{"formula": "Tl3H2F", "sg": "Immm", "case": "at 1.5 GPa", "xc": "HSEsol+SOC", "remark": "doubtful: it relaxed to a cell whose proportions differ from the given one's by over 8%", "near-Fermi-level density of states (DOS, window half-width ≈ 0.2 eV) [states/eV per atom]": 0.248}
{"formula": "MgZrZn2(110)", "sg": "P4/mmm", "case": "4.4 Å film", "xc": "DFT-PBEsol", "near-Fermi-level density of states (DOS, window half-width ≈ 0.2 eV) [states/eV per atom]": 0.986}
{"formula": "BaMn2Sn2", "sg": "I4/mmm", "xc": "HISS", "near-Fermi-level density of states (DOS, window half-width ≈ 0.2 eV) [states/eV per atom]": 0.109, "largest on-site spin moment [μ_B]": 4.650}
{"formula": "Mg4ZnSn3(110)", "sg": "P4/mmm", "case": "6.8 Å film", "xc": "HISS", "near-Fermi-level density of states (DOS, window half-width ≈ 0.2 eV) [states/eV per atom]": 0.363}
{"formula": "PdGaBr6", "sg": "P-1", "xc": "MS-PBEl", "near-Fermi-level density of states (DOS, window half-width ≈ 0.2 eV) [states/eV per atom]": 0.603}
{"formula": "Sr2Ni2As2N", "sg": "C2/m", "case": "+2% uniaxial strain along [001]", "xc": "DFT-r2SCAN", "near-Fermi-level density of states (DOS, window half-width ≈ 0.2 eV) [states/eV per atom]": 0.589, "strain-induced change in total energy [meV/atom]": 2.546, "uniaxial stress σ (positive in tension) [GPa]": 2.069}
{"formula": "RuNiIr", "sg": "I4mm", "xc": "optB88-vdW", "near-Fermi-level density of states (DOS, window half-width ≈ 0.2 eV) [states/eV per atom]": 1.383, "average Fermi velocity [10⁵ m/s]": 3.490}
{"formula": "Ir4Ni", "sg": "R-3m", "case": "-3% biaxial strain in the (0001) plane, other dimensions held", "xc": "r²SCAN+rVV10", "near-Fermi-level density of states (DOS, window half-width ≈ 0.2 eV) [states/eV per atom]": 1.016, "strain-induced change in total energy [meV/atom]": 75.51, "average in-plane stress (tensile positive) [GPa]": -32.72}
{"formula": "Mg3Au2In(101)", "sg": "P4/mmm", "case": "9.4 Å film", "xc": "HSE03+SOC", "remark": "doubtful", "near-Fermi-level density of states (DOS, window half-width ≈ 0.2 eV) [states/eV per atom]": 0.327}
{"formula": "PdCu2Sn4", "sg": "R-3m", "xc": "r²SCAN-L", "near-Fermi-level density of states (DOS, window half-width ≈ 0.2 eV) [states/eV per atom]": 0.372}
{"formula": "Sn2STe3", "sg": "Cm", "xc": "DFT (LDA)", "remark": "doubtful: it relaxed to a cell whose proportions differ from the given one's by over 8%", "near-Fermi-level density of states (DOS, window half-width ≈ 0.2 eV) [states/eV per atom]": 0.446}
{"formula": "Mn4Pd5", "sg": "I4/mmm", "xc": "DFT-r2SCAN", "remark": "not the ground state", "near-Fermi-level density of states (DOS, window half-width ≈ 0.2 eV) [states/eV per atom]": 0.333, "spin polarization ratio near the Fermi energy [%]": -20.52, "largest on-site spin moment [μ_B]": 4.226}
{"formula": "hexagonal zirconium monoxide", "case": "at 15 GPa", "xc": "mBEEF", "near-Fermi-level density of states (DOS, window half-width ≈ 0.2 eV) [states/eV per atom]": 0.025}
{"formula": "MgLaY", "sg": "Cmcm", "xc": "DFT-HSE06", "near-Fermi-level density of states (DOS, window half-width ≈ 0.2 eV) [states/eV per atom]": 0.843}
{"formula": "MnOsAl", "sg": "P4/nmm", "case": "-1% uniaxial strain along [100]", "xc": "PBEsol+SOC", "near-Fermi-level density of states (DOS, window half-width ≈ 0.2 eV) [states/eV per atom]": 0.881}
{"formula": "CoGeSi", "sg": "F-43m", "xc": "DFT (LDA)", "near-Fermi-level density of states (DOS, window half-width ≈ 0.2 eV) [states/eV per atom]": 0.419, "average Fermi velocity [10⁵ m/s]": 6.654, "G_Hill [GPa]": 54.61, "Young's modulus E in the Hill approximation [GPa]": 147.1, "elastic stiffness constant C11 [GPa]": 218.7, "elastic stiffness constant C12 [GPa]": 131.2}
{"formula": "Rb2NbCl6(111)", "sg": "Fm-3m", "case": "17.2 Å film", "xc": "DFT-r2SCAN", "near-Fermi-level density of states (DOS, window half-width ≈ 0.2 eV) [states/eV per atom]": 1.238}
{"formula": "C15 TiCr2", "case": "-0.5% uniaxial strain along [111]", "xc": "DFT-PBEsol", "near-Fermi-level density of states (DOS, window half-width ≈ 0.2 eV) [states/eV per atom]": 0.539, "strain-induced change in total energy [meV/atom]": 0.214, "uniaxial stress σ (positive in tension) [GPa]": -1.076}
{"formula": "Zr4FeNi", "sg": "I422", "xc": "mBEEF", "near-Fermi-level density of states (DOS, window half-width ≈ 0.2 eV) [states/eV per atom]": 1.057}
{"formula": "Ni7Hg", "sg": "Fm-3m", "xc": "DFT-PBEsol", "near-Fermi-level density of states (DOS, window half-width ≈ 0.2 eV) [states/eV per atom]": 1.420, "spin polarization ratio near the Fermi energy [%]": -71.68, "largest on-site spin moment [μ_B]": 0.565}
{"formula": "CaTiPd2", "sg": "P4/mmm", "case": "on the lattice of CaTiNi2", "xc": "DFT-HSE06", "near-Fermi-level density of states (DOS, window half-width ≈ 0.2 eV) [states/eV per atom]": 0.576}
{"formula": "TiAl2", "sg": "P21/m", "case": "on the lattice of NiAl2", "xc": "DFT-r2SCAN", "near-Fermi-level density of states (DOS, window half-width ≈ 0.2 eV) [states/eV per atom]": 0.727, "ħω_p (directional average) [eV]": 4.468, "⟨ρλ⟩ (orientational average) [10⁻¹⁶ Ω m²]": 10.07}
{"formula": "Pt2As", "sg": "Immm", "case": "on the lattice of Ni2As", "xc": "DFT (LDA)", "near-Fermi-level density of states (DOS, window half-width ≈ 0.2 eV) [states/eV per atom]": 0.331, "average Fermi velocity [10⁵ m/s]": 8.255}
{"formula": "Pd7Tl", "sg": "I4/mmm", "xc": "DFT-HSE06", "near-Fermi-level density of states (DOS, window half-width ≈ 0.2 eV) [states/eV per atom]": 0.818}
{"formula": "Ti2V2Si2C", "sg": "Cm", "xc": "MS1", "near-Fermi-level density of states (DOS, window half-width ≈ 0.2 eV) [states/eV per atom]": 0.581}
{"formula": "Sc5Cu4Al", "sg": "P4/mmm", "xc": "DFT-HSE06", "near-Fermi-level density of states (DOS, window half-width ≈ 0.2 eV) [states/eV per atom]": 0.535}
{"formula": "Ni2Ru3", "sg": "R-3m", "xc": "DFT (LDA)", "near-Fermi-level density of states (DOS, window half-width ≈ 0.2 eV) [states/eV per atom]": 1.497}
{"formula": "BaAuZn2", "sg": "R3m", "xc": "OFR2", "near-Fermi-level density of states (DOS, window half-width ≈ 0.2 eV) [states/eV per atom]": 0.532, "average Fermi velocity [10⁵ m/s]": 5.675}
{"formula": "Ag6Si", "sg": "C2/m", "xc": "SG4", "near-Fermi-level density of states (DOS, window half-width ≈ 0.2 eV) [states/eV per atom]": 0.247}
{"formula": "corundum-type V2O3", "sg": "R-3c", "xc": "DFT (LDA)", "near-Fermi-level density of states (DOS, window half-width ≈ 0.2 eV) [states/eV per atom]": 0.616, "spin polarization ratio near the Fermi energy [%]": -5.46, "largest on-site spin moment [μ_B]": 0.823, "expt.": "ordered moment = 1.2 μB (for V)"}
{"formula": "Co4HfNbSi4", "sg": "Cmmm", "case": "+1.6% uniaxial strain along [100]", "xc": "rSCAN", "near-Fermi-level density of states (DOS, window half-width ≈ 0.2 eV) [states/eV per atom]": 0.452}
{"formula": "Mg2NiPd", "sg": "Fm-3m", "case": "on the lattice of Mg2NiCu", "xc": "MS2", "near-Fermi-level density of states (DOS, window half-width ≈ 0.2 eV) [states/eV per atom]": 0.337, "average Fermi velocity [10⁵ m/s]": 7.304, "spin polarization ratio near the Fermi energy [%]": 21.33, "largest on-site spin moment [μ_B]": 0.387}